DFT results

## Cu5Se3 in P42212
r²SCAN+rVV10 results
conventional cell volume: 531.2 Å³
number of formula units Z: 4
volume per atom: 16.60 Å³

## Nb4VSn2Si in I4/mcm
GGA-PBEsol results
unit cell volume (32 atoms): 547.5 Å³

## YGaN2 in I41/amd
GGA-PBE results
volume of the conventional unit cell: 203.1 Å³
number of atoms in the cell: 16
volume per atom: 12.69 Å³

## KSr2Ti3ON5 in P4/nmm
r²SCAN results
unit cell volume (24 atoms): 350.4 Å³

## aluminium orthoborate in C2/c
r²SCAN results
cell volume V (40 atoms): 320.8 Å³

## ReFePd in P3m1
r²SCAN results
remark: not the ground state; doubtful
volume of the conventional unit cell (3 atoms): 40.03 Å³
volume per atom: 13.34 Å³

## Sn3Ge2Si7 in Cm
r²SCAN results
conventional cell volume: 569.9 Å³
number of atoms in the cell: 24

## Zr4Hf3N7 in C2/m
GGA-PBEsol results
volume of the conventional unit cell: 324.9 Å³
number of atoms in the cell: 28

## Li2CaGe2 in I4/mmm
GGA-PBE results
volume of the unit cell: 202.7 Å³
number of atoms in the cell: 10
volume per atom: 20.27 Å³

## lithium cyanide in I4mm
r²SCAN results
cell volume V: 78.60 Å³
number of atoms in the cell: 6

## Zr3Ir2PdZn2Al in Amm2
r²SCAN results
unit-cell volume: 308.7 Å³
number of formula units Z: 2

## InGaTeSe in P2/m
r²SCAN results
unit cell volume: 309.9 Å³
number of atoms in the cell: 12

## SrFeCoSi2 in F222
SevenNet-0 (machine-learned potential) results
volume of the conventional unit cell (20 atoms): 336.4 Å³

## La2ZnHfO6 in Fm-3m
GGA-PBEsol results
unit-cell volume (40 atoms): 517.7 Å³
volume per atom: 12.94 Å³

## MgAu2O4 in I41/a
r²SCAN results
conventional cell volume (28 atoms): 331.5 Å³
volume per atom: 11.84 Å³

## Ba4PbTi3O12 in Im-3m
r²SCAN results
conventional cell volume: 537.2 Å³
number of atoms in the cell: 40

## K2AuSb in Cmcm
HSE06 results
unit cell volume (Z = 4): 554.1 Å³

## Ga2AsN in Pmc21
PET-OMat-S (machine-learned potential) results
unit-cell volume (Z = 2): 136.2 Å³
volume per atom: 17.02 Å³

## Ta2VMn in P2/m
vdW-DF-cx results
conventional cell volume (4 atoms): 59.52 Å³

## W2MoGeSi5 in Fmm2
LDA results
cell volume V (36 atoms): 484.1 Å³

## B2 CuZn
GGA-PBEsol results
unit cell volume (2 atoms): 24.72 Å³
volume per atom: 12.36 Å³

## ZnCdO2 in P4/mmm
GGA-PBEsol results
conventional cell volume: 45.97 Å³
number of formula units Z: 1

## Ca2Rh2Al in Immm
r²SCAN results
unit cell volume: 204.3 Å³
number of atoms in the cell: 10

## FeHf2Ga2 in P4/mbm
MS-PBEl results
volume of the unit cell: 168.0 Å³
number of atoms in the cell: 10
volume per atom: 16.80 Å³